crystal & space group & theory & remark & result \\
\hline
CoNi2Pd & P4/mmm & r²SCAN & - & unit cell volume 47.04 Å³; number of formula units Z 1; volume per atom 11.76 Å³ \\
Pb$_{6}$Sc$_{7}$Hf$_{8}$N$_{12}$ & P$\bar{3}$m1 & r²SCAN & - & unit-cell volume 524.7 Å³; number of atoms in the cell 33 \\
SiGe & Pmm2 & Tersoff (force field) & - & unit cell volume (12 atoms) 255.3 Å³ \\
NaH$_{2}$I & P2$_{1}$/m & SevenNet-0+D3(BJ) (machine-learned potential) & - & cell volume V 183.4 Å³; number of formula units Z 2 \\
Ti$_{6}$CuTe$_{2}$ & P$\bar{6}$2m & r²SCAN & - & volume of the unit cell 158.5 Å³; number of formula units Z 1 \\
FrRb$_{2}$Ag$_{3}$Sb$_{2}$ & R$\bar{3}$m & HSE06 & - & conventional cell volume (hexagonal axes) 868.3 Å³; number of atoms in the cell 24 \\
Ru$_{3}$Cu$_{3}$Al$_{2}$ & R$\bar{3}$m & PBE & - & unit cell volume (hexagonal axes, Z = 3) 323.4 Å³ \\
CdZnSe$_{2}$ & Amm2 & r²SCAN & - & unit cell volume 181.8 Å³; number of formula units Z 2 \\
HgO & P3221 & r2SCAN+D3(BJ) & doubtful: two programs disagree under rev-vdW-DF2 & volume of the unit cell 97.31 Å³; number of formula units Z 3 \\
TiS2 & Pca21 & PET-OMat-S (machine-learned potential) & - & conventional cell volume (12 atoms) 211.1 Å³; volume per atom 17.59 Å³ \\
Na$_{2}$CaO$_{2}$ & P$\bar{3}$m1 & HSE06+D3 & - & volume of the conventional unit cell (5 atoms) 64.45 Å³ \\
Nb$_{19}$Ge$_{5}$ & Pmmm & r²SCAN & - & unit cell volume 413.8 Å³; number of formula units Z 1 \\
Nb3Ti2Mo2 & R-3m & r2SCAN+D3(BJ) & - & cell volume V (hexagonal axes, Z = 3) 348.0 Å³ \\
MgCdZn$_{2}$Te$_{4}$ & Amm2 & r²SCAN & - & conventional cell volume 529.7 Å³; number of formula units Z 2 \\
BaVO$_{2}$ & R$\bar{3}$m & LDA & not the ground state; doubtful & cell volume V (hexagonal axes) 156.2 Å³; number of atoms in the cell 12 \\
CoB$_{2}$ & Pmmn & r²SCAN & - & unit cell volume (6 atoms) 46.38 Å³ \\
Fe$_{6}$AlIn$_{3}$Si$_{6}$ & P1 & r²SCAN & - & conventional cell volume 213.5 Å³; number of atoms in the cell 16 \\
Sc$_{3}$AlN & P6$_{3}$/mmc & HSE12 & - & cell volume V (Z = 2) 177.1 Å³ \\
Li4Y3PuTe8 & R-3m & r2SCAN+rVV10 & - & conventional cell volume (hexagonal axes) 1379 Å³; number of formula units Z 3; volume per atom 28.73 Å³ \\
BaCu$_{2}$GeSe$_{4}$ & I222 & r2SCAN+rVV10 & - & unit cell volume (Z = 2) 405.6 Å³ \\
NaRh$_{3}$B & P6/mmm & r2SCAN+SOC & - & unit cell volume 138.7 Å³; number of atoms in the cell 10; volume per atom 13.87 Å³ \\
BaPbSr$_{2}$Hf$_{4}$O$_{12}$ & I4/mmm & PET-OMat-S (machine-learned potential) & - & unit cell volume (40 atoms) 575.0 Å³ \\
BaCo$_{2}$Si$_{2}$ & I4/mmm & r²SCAN & - & cell volume 186.8 Å³; number of formula units Z 2 \\
CuBr-IV & P4/nmm & r2SCAN+D3(BJ) & - & volume of the unit cell (Z = 2) 84.69 Å³ \\